KO25P2Re7 (Cm, No. 8); r2SCAN; magnetic moment: 0.00 μB per formula unit